Calculated properties

GaCr3Se5 (space group C2/m) | DFT (r2SCAN) | total magnetic moment per atom 1.00 μ_B/atom
TaTiW₂ (space group #44) | MS2 | volume 16.1 Å3/atom
Mn₂Pd₃Zn (space group #10) | DFT (r2SCAN) | plasma frequency ω_p 2.78 eV | rms electron group velocity at E_F 5.56 ×10⁵ m/s | product of electrical resistivity ρ and carrier mean free path λ 36.9 ×10⁻¹⁶ Ω m² | minimum unscreened plasma frequency 2.66 eV | ω_p,max 3.01 eV | ρ × λ (best axis) 30.3 ×10⁻¹⁶ Ω m²
Ag2HgSiSe3Te (space group Cm), -0.75% biaxial strain in the (001) plane | optB86b-vdW | density of states within about 0.2 eV of the Fermi energy 0.061 states/eV per atom